NbTiO4 (Cmmm)
functional: PBE
conventional cell volume: 136.2 Å³
number of formula units Z: 2

Pt3PdS4 (C2/m)
functional: PBEsol
conventional cell volume: 265.8 Å³
number of formula units Z: 2

NiLuSi3 (Cmmm)
functional: r2SCAN+rVV10
conventional cell volume (Z = 4): 310.2 Å³

Ga2AlSbTe3 (Cm)
functional: PBEsol
conventional cell volume (Z = 2): 424.4 Å³

In4PSb2As (Pm)
functional: PET-OMat-S (machine-learned potential)
conventional cell volume (8 atoms): 256.2 Å³

InGeTe2 (R-3m)
functional: PBEsol
conventional cell volume (hexagonal axes): 328.7 Å³
number of atoms in the cell: 12

GaInNAs (R3m)
functional: PBEsol
conventional cell volume (hexagonal axes): 223.6 Å³
number of formula units Z: 3

Au3Be4Cd (R3)
functional: r²SCAN
conventional cell volume (hexagonal axes): 319.4 Å³
number of atoms in the cell: 24

Ti2N2O (Cmc21)
functional: PW91
conventional cell volume: 334.1 Å³
number of atoms in the cell: 20
volume per atom: 16.70 Å³

SnMoBa2As4 (P-1)
functional: r²SCAN
conventional cell volume: 1967 Å³
number of atoms in the cell: 64

MgGeBi2 (P4/nmm)
functional: r2SCAN+rVV10
conventional cell volume (8 atoms): 212.2 Å³

RhCo2Li (P3m1)
functional: r²SCAN
conventional cell volume: 480.0 Å³
number of atoms in the cell: 40
volume per atom: 12.00 Å³

Al4PdIrNi2 (R-3m)
functional: r²SCAN
conventional cell volume (hexagonal axes, 24 atoms): 309.8 Å³

NiPd2O5 (Cc)
functional: r2SCAN+U
conventional cell volume: 339.5 Å³
number of atoms in the cell: 32

Fe3CaSi4O12 (C2)
functional: r2SCAN+U
conventional cell volume: 447.6 Å³
number of atoms in the cell: 40

SnSrO3 (C2/m)
functional: r²SCAN
conventional cell volume (20 atoms): 297.9 Å³